At the DFT (r2SCAN) level, HfTi2N (Cmmm) shows a bulk modulus of 157 GPa.